{"formula": "Ba2VN3", "sg": "Cmce", "case": "N-site P (site 2 of 3), 1 out of 12", "xc": "PBEsol", "substitution energy [eV]": 0.9}